B8HfNb3 (space group P6/mmm, no. 191)
functional: GGA-PBE
remark: doubtful
E_mix (ref. HfB2 and NbB2, both P6/mmm): 3.26 meV/atom